DFT results

B2 nickel monoaluminide / MS2 / density of states within about 0.4 eV of the Fermi level 0.445 states/eV per atom
rhombohedral chromium tin oxide (CrSnO₂) in R3̄m, neutral V_Sn defect, 28-atom cell / optB88-vdW+U / density of states within about 0.4 eV of the Fermi level 0.100 states/eV per atom / spin polarisation near the Fermi level 7.37 % / net spin moment of the cell 20.92 μB / largest spin moment on one atom 3.017 μB